| compound | symmetry | functional | result |
|---|---|---|---|
| Pd₄Zn₃In₂ | C2/m | r²SCAN | energy above the hull (EAH) 81 meV atom⁻¹; cohesive energy Ec 3.33 eV atom⁻¹; total density of states (TDOS) at EF 0.27 per eV per atom; bare Sommerfeld coefficient 5.85 mJ/(mol K²); density 10.05 g/cm³ |
| ScZr₂Fe₄Ge₄ | Immm | r²SCAN | energy above the hull (EAH) 24 meV atom⁻¹; cohesive energy Ec 5.01 eV atom⁻¹; total density of states (TDOS) at EF 0.49 per eV per atom; bare Sommerfeld coefficient 12.6 mJ/(mol K²); density 7.10 g/cm³ |
| Fe₃Pd₁₂Cu | P4/mmm | r²SCAN | energy above the hull (EAH) 19 meV atom⁻¹; cohesive energy Ec 4.33 eV atom⁻¹; total density of states (TDOS) at EF 0.70 per eV per atom; bare Sommerfeld coefficient 26.6 mJ/(mol K²); density 10.92 g/cm³ |
| ThPtSi | I4₁md | r²SCAN | energy above the hull (EAH) 0.0 meV atom⁻¹; cohesive energy Ec 6.69 eV atom⁻¹; total density of states (TDOS) at EF 0.71 per eV per atom; bare Sommerfeld coefficient 5.01 mJ/(mol K²); density 11.8 g/cm³; ΔHf (incl. SOC) -1.277 eV atom⁻¹ |
| Zr₁₀Ga₃Bi₃ | P6̄2m | r²SCAN | energy above the hull (EAH) 46 meV atom⁻¹; cohesive energy Ec 5.04 eV atom⁻¹; total density of states (TDOS) at EF 0.52 per eV per atom; bare Sommerfeld coefficient 19.7 mJ/(mol K²); density 8.24 g/cm³; ΔHf (incl. SOC) -0.509 eV atom⁻¹ |
| Sr₂NiPt₄Sn₃ | P4̄m2 | r²SCAN | energy above the hull (EAH) 89 meV atom⁻¹; cohesive energy Ec 4.77 eV atom⁻¹; total density of states (TDOS) at EF 0.50 per eV per atom; bare Sommerfeld coefficient 11.8 mJ/(mol K²); density 10.34 g/cm³; ΔHf (incl. SOC) -0.671 eV atom⁻¹ |
| YMg₁₆Al₁₂ | I4̄3m | r²SCAN | energy above the hull (EAH) 5 meV atom⁻¹; cohesive energy Ec 2.65 eV atom⁻¹; total density of states (TDOS) at EF 0.39 per eV per atom; bare Sommerfeld coefficient 26.7 mJ/(mol K²); density 2.32 g/cm³ |
| Ta₃Mn₂Ru | P4/mmm | r²SCAN | energy above the hull (EAH) 10 meV atom⁻¹; cohesive energy Ec 6.33 eV atom⁻¹; total density of states (TDOS) at EF 0.35 per eV per atom; bare Sommerfeld coefficient 4.92 mJ/(mol K²); density 14.25 g/cm³; ΔHf (incl. SOC) -0.239 eV atom⁻¹ |
| Mg₂Pt₄In₃ | Cmce | r²SCAN | energy above the hull (EAH) 153 meV atom⁻¹; cohesive energy Ec 4.30 eV atom⁻¹; total density of states (TDOS) at EF 0.31 per eV per atom; bare Sommerfeld coefficient 6.57 mJ/(mol K²); density 11.28 g/cm³; ΔHf (incl. SOC) -0.564 eV atom⁻¹ |
| Nb₂WO₇F | Cmmm | r2SCAN+U | energy above the hull (EAH) 30 meV atom⁻¹; total density of states (TDOS) at EF 0.16 per eV per atom; bare Sommerfeld coefficient 4.3 mJ/(mol K²); density 6.34 g/cm³; N(EF) including spin-orbit coupling 0.18 per eV per atom |
| Hf₂WZn | P4/mmm | r²SCAN | energy above the hull (EAH) 98 meV atom⁻¹; cohesive energy Ec 5.64 eV atom⁻¹; total density of states (TDOS) at EF 0.73 per eV per atom; bare Sommerfeld coefficient 6.84 mJ/(mol K²); density 13.76 g/cm³; ΔHf (incl. SOC) -0.094 eV atom⁻¹ |
| Au₈InAl₂ | C2/m | r²SCAN | energy above the hull (EAH) 23 meV atom⁻¹; cohesive energy Ec 3.58 eV atom⁻¹; total density of states (TDOS) at EF 0.23 per eV per atom; bare Sommerfeld coefficient 6.1 mJ/(mol K²); density 14.92 g/cm³; ΔHf (incl. SOC) -0.226 eV atom⁻¹ |
| LaZn₂Ge₂ | I4/mmm | r²SCAN | energy above the hull (EAH) 56 meV atom⁻¹; cohesive energy Ec 3.41 eV atom⁻¹; total density of states (TDOS) at EF 0.28 per eV per atom; bare Sommerfeld coefficient 3.30 mJ/(mol K²); density 6.89 g/cm³ |
| LaScGe | I4/mmm | r²SCAN | energy above the hull (EAH) 0.0 meV atom⁻¹; total density of states (TDOS) at EF 0.51 per eV per atom; bare Sommerfeld coefficient 3.57 mJ/(mol K²); density 5.45 g/cm³ |
| BaBi₃ | Cmcm | r2SCAN+rVV10 | energy above the hull (EAH) 78 meV atom⁻¹; cohesive energy Ec 3.00 eV atom⁻¹; total density of states (TDOS) at EF 0.53 per eV per atom; bare Sommerfeld coefficient 5.04 mJ/(mol K²); density 8.82 g/cm³; ΔHf (incl. SOC) -0.548 eV atom⁻¹ |
| Ca₂Ir₃AgGe₄ | P4̄m2 | r²SCAN | energy above the hull (EAH) 100 meV atom⁻¹; cohesive energy Ec 4.93 eV atom⁻¹; total density of states (TDOS) at EF 0.54 per eV per atom; bare Sommerfeld coefficient 12.8 mJ/(mol K²); density 9.44 g/cm³; ΔHf (incl. SOC) -0.529 eV atom⁻¹ |
| NiGa₂CrO₆ | C2/c | r2SCAN+U | energy above the hull (EAH) 70 meV atom⁻¹; total density of states (TDOS) at EF 0.03 per eV per atom; bare Sommerfeld coefficient 0.8 mJ/(mol K²); density 5.48 g/cm³ |
| Cs₅Au₂Po | I4/mcm | r²SCAN | energy above the hull (EAH) 4 meV atom⁻¹; cohesive energy Ec 2.16 eV atom⁻¹; total density of states (TDOS) at EF 0.68 per eV per atom; bare Sommerfeld coefficient 12.80 mJ/(mol K²); density 5.31 g/cm³; ΔHf (incl. SOC) -0.564 eV atom⁻¹ |
| Ta5Ru6Zn | Cmmm | r²SCAN | energy above the hull (EAH) 31 meV atom⁻¹; cohesive energy Ec 7.01 eV atom⁻¹; total density of states (TDOS) at EF 0.83 per eV per atom; bare Sommerfeld coefficient 23.5 mJ/(mol K²); density 14.28 g/cm³; ΔHf (incl. SOC) -0.430 eV atom⁻¹ |
| TiPdAg | P4/nmm | r²SCAN | energy above the hull (EAH) 24 meV atom⁻¹; cohesive energy Ec 4.23 eV atom⁻¹; total density of states (TDOS) at EF 0.52 per eV per atom; bare Sommerfeld coefficient 3.66 mJ/(mol K²); density 8.93 g/cm³ |
| MoIr₂ | Pnma | r²SCAN | energy above the hull (EAH) 0.0 meV atom⁻¹; cohesive energy Ec 6.99 eV atom⁻¹; total density of states (TDOS) at EF 0.39 per eV per atom; bare Sommerfeld coefficient 2.76 mJ/(mol K²); density 18.3 g/cm³; ΔHf (incl. SOC) -0.359 eV atom⁻¹ |
| HfPTe | Immm | r²SCAN | energy above the hull (EAH) 47 meV atom⁻¹; cohesive energy Ec 4.96 eV atom⁻¹; total density of states (TDOS) at EF 0.07 per eV per atom; bare Sommerfeld coefficient 0.51 mJ/(mol K²); density 8.23 g/cm³; ΔHf (incl. SOC) -0.955 eV atom⁻¹ |
| Ag₈Al | I4/mmm | r²SCAN | energy above the hull (EAH) 24 meV atom⁻¹; cohesive energy Ec 2.96 eV atom⁻¹; total density of states (TDOS) at EF 0.27 per eV per atom; bare Sommerfeld coefficient 5.76 mJ/(mol K²); density 9.65 g/cm³ |
| YAm2O6 | Immm | r²SCAN | energy above the hull (EAH) 0.0 meV atom⁻¹; cohesive energy Ec 6.02 eV atom⁻¹; total density of states (TDOS) at EF 0.44 per eV per atom; bare Sommerfeld coefficient 9.45 mJ/(mol K²); density 9.75 g/cm³; ΔHf (incl. SOC) -3.259 eV atom⁻¹ |
| Ag₃MnI₂F₆ | C2/m | r2SCAN+U | energy above the hull (EAH) 57 meV atom⁻¹; total density of states (TDOS) at EF 0.38 per eV per atom; bare Sommerfeld coefficient 10.8 mJ/(mol K²); density 5.52 g/cm³; ΔHf (incl. SOC) -1.521 eV atom⁻¹ |
| HfNbSi | P4/nmm | r²SCAN | energy above the hull (EAH) 31 meV atom⁻¹; cohesive energy Ec 6.56 eV atom⁻¹; total density of states (TDOS) at EF 0.40 per eV per atom; bare Sommerfeld coefficient 2.79 mJ/(mol K²); density 9.35 g/cm³; ΔHf (incl. SOC) -0.740 eV atom⁻¹ |
| Ni₃RhIr | P1̄ | r²SCAN | energy above the hull (EAH) 32 meV atom⁻¹; cohesive energy Ec 5.28 eV atom⁻¹; total density of states (TDOS) at EF 1.00 per eV per atom; bare Sommerfeld coefficient 11.80 mJ/(mol K²); density 12.88 g/cm³; ΔHf (incl. SOC) 0.014 eV atom⁻¹ |
| Sr₂Mg₂Ag₁₅ | R3̄m | r²SCAN | energy above the hull (EAH) 35 meV atom⁻¹; cohesive energy Ec 2.77 eV atom⁻¹; total density of states (TDOS) at EF 0.36 per eV per atom; bare Sommerfeld coefficient 16.0 mJ/(mol K²); density 7.93 g/cm³ |
| V₂WMo₅ | I4/mmm | r²SCAN | energy above the hull (EAH) 5 meV atom⁻¹; cohesive energy Ec 5.79 eV atom⁻¹; total density of states (TDOS) at EF 0.43 per eV per atom; bare Sommerfeld coefficient 8.16 mJ/(mol K²); density 10.56 g/cm³; ΔHf (incl. SOC) -0.101 eV atom⁻¹ |
| Sc₅ZrCo₄ | P4/mmm | r²SCAN | energy above the hull (EAH) 35 meV atom⁻¹; cohesive energy Ec 4.70 eV atom⁻¹; total density of states (TDOS) at EF 0.49 per eV per atom; bare Sommerfeld coefficient 11.6 mJ/(mol K²); density 5.33 g/cm³ |
| Ba₂TiAs₃ | Cmcm | r2SCAN+rVV10 | energy above the hull (EAH) 0.0 meV atom⁻¹; cohesive energy Ec 4.35 eV atom⁻¹; total density of states (TDOS) at EF 0.28 per eV per atom; bare Sommerfeld coefficient 3.96 mJ/(mol K²); density 5.36 g/cm³ |
| K₂AgNiBr₆ | I4/m | r2SCAN+U+rVV10 | energy above the hull (EAH) 42 meV atom⁻¹; total density of states (TDOS) at EF 0.09 per eV per atom; bare Sommerfeld coefficient 2.2 mJ/(mol K²); density 4.33 g/cm³ |